- MgPSe3/PtO2 bilayer: r2SCAN+rVV10 with HSE06 band edges barrier height for electrons going from PtO2 to MgPSe3 1.16 eV
- NpInNa2Cl8 (space group P-1): r2SCAN+rVV10 NV (300 K) 7.9e+20 cm^-3, splitting between the top valence band and the next same-spin band 0.13 eV, separation of the valence-band edges of the two spin channels 2.51 eV
- AuCo7 (space group Fm-3m): EAM (force field) lowest optical phonon frequency at Γ (imaginary shown as negative) 88.52 cm^-1
- VO (space group F-43m): RPA@r2SCAN (remark: not the ground state) relative energy vs. the R-3m polymorph 127.2 meV atom⁻¹
- β-GeS2, T = 300 K: r2SCAN+rVV10 cubic-to-harmonic force ratio in percent at classical thermal displacements 16, four-phonon percentage of the total scattering rate of heat-carrying phonons 18, coherence contribution to lattice thermal conductivity in percent 16
- GeAs4Te7 (space group P-3m1): r2SCAN+rVV10 hole effective mass in the ab plane 0.25 m_0, hole effective mass along the c axis 0.18 m_0
- NbW2AlN4 (space group P3m1): PBEsol+DMFT max. long-lived d moment (PM state) 0.055 Bohr magnetons, largest instantaneous d-shell moment m_inst 1.623 Bohr magnetons, quasiparticle mass enhancement 1/Z 1.021
- Au2SrBaP2 (space group P-3m1): DFT-r2SCAN solar absorptivity of the opaque material 62 %, light transmittance τv of a 10 nm layer 33 %, hyperbolic spectral bandwidth Δ(ħω) 0.00 eV, mean ε2 over 800–2500 nm (interband only, no Drude term) 8.7